Simulation summary

compound & space group & case & theory & remark & result & experiment \\
\hline
GeSe2 & Ibam & (010) surface, ending in Se over Ge & r²SCAN+rVV10 & - & displacement of surface selenium atoms away from the middle of the slab 0.09 Å & - \\
AgZn2GaSe4 & I-42m & - & r2SCAN & - & shear modulus 24 GPa; Young's modulus E 63 GPa & - \\
Cu2AsO4 & I41/amd & - & r²SCAN+U & - & CIELAB lightness 43; color coordinate a* -2; b* value -2; C* 3 & - \\
K3PaV2Se6 & C2/m & - & r²SCAN+rVV10 & - & density of states effective mass for electrons 21 m₀; conduction-band effective DOS at 300 K 2.3e+21 cm⁻³; gap to the next-higher conduction band in the same spin channel 0.04 eV; hole effective mass m$_h$* 29 m₀; hole density-of-states effective mass 18 m₀; effective density of states in the valence band at 300 K 1.9e+21 cm⁻³ & - \\
NbSc$_6$O$_{12}$ & R-3, No. 148 & - & HSE06 & - & calculated bandgap E$_g$ for a single spin orientation 5.30 eV & - \\
C$_9$H$_{11}$ClN$_2$O & P-1, No. 2 & - & r²SCAN+rVV10 & - & m$_e$* (12° from [100]) 6.7 m₀; effective electron mass at 13° to the ab-plane normal 10 m₀; electron effective mass at 14° from the b axis 33 m₀ & - \\
hexagonal NaO (0001)/orthorhombic InGaN$_2$ (100) [wurtzite (11-20)] & - & - & r²SCAN+rVV10 & - & ideal work of separation (W$_{sep}$) 1.17 J m⁻²; minimum atom–atom distance between film and substrate 1.93 Å; interfacial dipole shift -3.57 eV & - \\
AgMo$_4$ & I4/m, No. 87 & - & r²SCAN+SOC & - & formation energy per atom 0.39 eV per atom & - \\
a-Ag$_{19}$Se$_{81}$ (at.%) & - & - & r²SCAN+rVV10 & a learned potential made the glass; its conductivities tend to be high & Cahill-Pohl minimum thermal conductivity at 300 K 0.31 W/(m·K); high-temperature limit of the Cahill-Pohl minimum thermal conductivity 0.31 W/(m·K); longitudinal wave velocity 2.48 km/s; transverse sound speed c$_T$ 1.25 km/s & - \\
Fe$_2$CaAsN & Cmcm, No. 63 & - & r2SCAN & metallic, and in good metals electrons carry most of the heat & bulk-to-shear modulus ratio 1.51; v$_l$ 6.00 km/s; v$_t$ 3.56 km/s; average speed of sound 3.94 km/s; Debye temperature (Θ$_D$) 483 K; amorphous limit of the lattice thermal conductivity 1.2 W/(m·K) & - \\
Pd$_5$La$_3$ & P-62m, No. 189 & - & r2SCAN & - & bulk elastic modulus 90 GPa & - \\
ZnCu$_2$La & Pnma, No. 62 & - & r2SCAN & - & optical reflectivity R at 450 nm 55 %; optical reflectivity R at 550 nm 60 %; optical reflectivity R at 633 nm 58 %; optical reflectivity R at 650 nm 58 % & - \\
Sc4SeS3 & Pm-3m & Hf substituting for Sc (next to 6 S), 1 in 16 & PBEsol & - & density of electronic states g(E) within roughly 0.4 eV on either side of the Fermi level 0.555 states/eV per atom & - \\
cubic AlP (100)/kesterite-type Cu$_2$ZnSnS$_4$ (100) & - & - & r²SCAN+rVV10 & - & minimum atom–atom distance between film and substrate 2.23 Å & - \\
Ti2TaSi3 & Cmmm & - & PET-MAD-S 1.6 (machine-learned potential) & without LO-TO splitting & highest phonon wavenumber at q = 0 (without LO–TO splitting) 384 cm-1 & - \\
La2CuScS5 & Cmc21 & - & r2SCAN & - & a-axis hole mass m$_h$,a 0.40 m₀; hole mass parallel to the c-axis 1.2 m₀; hole mass along the b-axis 3.3 m₀ & - \\
GaScMgO$_4$ & Imma, No. 74 & scandium vacancy & r²SCAN with HSE06 band edges & - & emission bandwidth at 300 K for electron capture by a center of charge -2 0.65 eV & - \\
Ta$_3$Pb$_2$RbO$_{10}$ & P4/mmm, No. 123 & - & r2SCAN & - & E$_{hull}$ 26 meV per atom; cohesive energy 6.27 eV per atom; crystallographic density D$_x$ 8.38 g cm⁻³; E$_{form}$ (SOC) -2.556 eV per atom & - \\
SnHgSr & P6$_3$mc, No. 186 & - & r2SCAN & - & optical reflectivity R at 450 nm 60 %; optical reflectivity R at 550 nm 67 %; optical reflectivity R at 633 nm 67 %; optical reflectivity R at 650 nm 67 % & - \\
V$_2$MnTe$_4$ & C2/m, No. 12 & - & r2SCAN & - & C$_{44}$ 34.9 GPa; C$_{55}$ 27.6 GPa; C$_{66}$ 18.7 GPa; C$_{15}$ -11.9 GPa; C$_{25}$ 6.2 GPa; C$_{35}$ 0.3 GPa & - \\
ordered Rb$_{0.5}$Li$_{0.5}$AgBr$_2$ & I222, No. 23 & - & r²SCAN + spin-orbit coupling & - & spin splitting of the valence band 0.00 meV; conduction-electron spin splitting 0.00 meV & - \\
Rh$_6$TaV & P4/mmm, No. 123 & - & r2SCAN & - & phonon-limited basal-plane resistivity at 300 K 10.33 uOhm cm; phonon contribution to the c-axis resistivity at 300 K 10.16 uOhm cm; electron-phonon coupling parameter 0.271; electron mean free path at 300 K 11.13 nm & - \\
Co$_2$Mn$_3$SnP$_6$O$_{24}$ & P1, No. 1 & - & r²SCAN+U & - & shortest P–O distance 1.48 Å; shortest Mn–O distance 1.85 Å; shortest Sn–O distance 1.99 Å; shortest Co–O distance 2.03 Å & - \\
Al$_2$MoSc & Immm, No. 71 & - & r2SCAN & - & principal component of the electric field gradient at the scandium site 5.55 ×10²¹ V/m²; electric field gradient asymmetry η at the scandium nucleus 0.02; modulus of the scandium nuclear quadrupole coupling e²Qq/h 29.5 MHz; max. NQR freq. (Sc) 6.32 MHz; principal component of the electric field gradient at the molybdenum site 2.66 ×10²¹ V/m²; electric field gradient asymmetry η at the molybdenum nucleus 0.06 & - \\
Co$_8$Mn & I4/mmm, No. 139 & (001) slab, 6.9 Å thick layer & PBEsol & doubtful & DOS spin polarization near E$_F$ -51.96 % & - \\
CoMnC & P2$_1$/c, No. 14 & - & r2SCAN & - & shortest Co–C distance 1.87 Å; shortest Mn–C distance 1.96 Å & - \\
Bi$_6$ZnO$_{15}$P$_2$ & C2, No. 5 & antisite bismuth on the zinc sublattice & r²SCAN with HSE06 band edges & further charges may be stable & E$_{ZPL}$ (electron capture, initial charge +3) 2.77 eV; structural relaxation energy after a defect of charge +3 captures an electron 1.31 eV; mean energy of the phonons coupled to electron capture by a center of charge +3 71 meV; classical barrier for nonradiative electron capture in the +3 charge state 0.41 eV; photoluminescence peak energy for radiative recombination of a conduction-band electron with the defect in charge state +3 1.46 eV; emission bandwidth at 300 K for electron capture by a center of charge +3 0.76 eV & - \\
HfTi2GaB & P4/mmm & - & PBEsol & without LO-TO splitting & highest phonon wavenumber at q = 0 (without LO–TO splitting) 709 cm-1 & - \\
beryllium sulfide & P4$_2$/mnm, No. 136 & - & HSE06 & - & calculated direct band gap 4.94 eV; calculated E$_g$ (with SOC) 4.29 eV & BeS (F-43m): band gap = 5.5 eV \\
Mg$_2$BaF$_8$ & C2/m, No. 12 & - & r2SCAN & - & E$_{hull}$ 68 meV per atom; cohesive energy 4.32 eV per atom; crystallographic density D$_x$ 4.19 g cm⁻³ & - \\
Ga$_2$Mg$_3$O$_6$ & R3m, No. 160 & - & PBEsol & - & wavenumber of the lowest-lying optical phonon at the Brillouin zone centre (negative if imaginary) 62.11 cm-1; mean high-frequency relative permittivity 3.652; n$_∞$ (orientational average) 1.911; birefringence n$_∥$ − n$_⊥$ relative to the optic axis -0.061 & - \\
tetragonal β-bismuth oxide & - & - & r2SCAN & signs depend on the cell's orientation & Pockels tensor component r$_{41}$ 1.88 pm/V; Pockels tensor component r$_{63}$ 0.26 pm/V & - \\